Computed values

Formula  Symmetry  Theory  MFP below which phonons contribute 50% of κ_lat at room temperature (r²SCAN, BTE) [nm]  Relative weight of four-phonon processes in the scattering of heat-conducting phonons at room temperature (r2SCAN Boltzmann transport) [%]
HfTi2N4  Cmcm  DFT-r2SCAN  9.1  18.7